At the DFT-r2SCAN level, La3Ga3Al2O12 (space group #230) shows a cell volume V (Z = 8) of 1970 Å³. According to r²SCAN+rVV10, Cd2BeTe3 (space group #9) has a unit cell volume (24 atoms) of 716.9 Å³ and a volume per atom of 29.87 Å³. At the DFT (LDA) level, NiSi3P4 (space group #121) shows a volume of the conventional unit cell of 270.8 Å³ and a number of formula units Z of 2. At the r²SCAN+U level, La2FeAlO6 (space group #65) shows a unit-cell volume of 458.4 Å³ and a number of atoms in the cell of 40. According to GFN1-xTB (tight binding), Ga4NAs3 (space group #156) has a unit cell volume of 169.3 Å³, a number of atoms in the cell of 8 and a volume per atom of 21.16 Å³. According to r²SCAN+rVV10, Hf3V2In (space group #65) has a unit cell volume (12 atoms) of 233.3 Å³. According to DFT (LDA), AuCNS (space group R3m) has a cell volume (hexagonal axes, 12 atoms) of 236.2 Å³. According to DFT-PBEsol, Pb2Cd6Se4TeS3 (space group #42) has a unit cell volume of 1918 Å³, a number of atoms in the cell of 64 and a volume per atom of 29.97 Å³. At the DFT-HSE06 level, α-manganese molybdate shows a unit-cell volume (Z = 8) of 693.6 Å³ and a volume per atom of 14.45 Å³. According to PBE+D3(BJ), ZrCl4 (zirconium tetrachloride) (space group #13) (remark: doubtful) has a unit cell volume of 275.5 Å³ and a number of formula units Z of 2. At the DFT (LDA) level, Pb2CGe (space group #115) shows a cell volume of 181.8 Å³, a number of formula units Z of 2 and a volume per atom of 22.72 Å³. According to DFT (LDA), SnSi7 (space group #25) has a conventional cell volume (8 atoms) of 169.0 Å³. At the vdW-DF2 level, Ti2NbVSi4 (space group #47) shows a cell volume of 124.7 Å³ and a number of atoms in the cell of 8. At the DFT-r2SCAN level, CrGe5Te6Se (space group #160) shows a volume of the unit cell (hexagonal axes, Z = 3) of 1071 Å³. According to DFT-PBEsol, layered perovskite Sr2MoO4 (space group I4/mmm) has a cell volume V of 193.4 Å³, a number of formula units Z of 2 and a volume per atom of 13.81 Å³. At the DFT-r2SCAN level, LiCuAl2Se4 (space group #121) shows a cell volume V of 355.6 Å³ and a number of atoms in the cell of 16. At the r²SCAN+rVV10 level, Bi4SeS (space group P-3m1) shows a cell volume of 360.4 Å³ and a number of atoms in the cell of 12. According to DFT-HSE06, Sr2Mg4Pt2SnPb (space group #38) has a unit-cell volume of 505.0 Å³ and a number of formula units Z of 2. According to r²SCAN+rVV10, Cu2Ga2TaSe5 (space group P-3m1) has a unit cell volume of 417.8 Å³, a number of atoms in the cell of 20 and a volume per atom of 20.89 Å³. At the DFT-r2SCAN level, TbCuSnS3 (space group #11) shows a cell volume (Z = 2) of 266.2 Å³. According to WC, Ga2Al2As3Bi (space group #42) has a unit cell volume (Z = 4) of 805.9 Å³. At the PBE+D4 level, In2PAs (space group #115) shows a cell volume (4 atoms) of 108.0 Å³ and a volume per atom of 26.99 Å³. According to EAM (force field), AgCuAl6 (space group #123) has a unit cell volume (8 atoms) of 129.0 Å³. At the DFT-r2SCAN level, TiV6CrRu8 (space group #221) shows a volume of the unit cell (Z = 1) of 217.3 Å³.